According to r2SCAN meta-GGA, CuAg2Zn4 [C2/m] has an electric field gradient (EFG) V_zz at copper nuclei of -1.84 ×10²¹ V/m², an asymmetry parameter η of the Cu EFG tensor of 0.49, a magnitude of the Cu quadrupole coupling constant of 9.77 MHz, a highest NQR transition frequency for Cu of 5.08 MHz, an electric field gradient (EFG) V_zz at silver nuclei of 4.25 ×10²¹ V/m² and an asymmetry parameter η of the Ag EFG tensor of 0.91.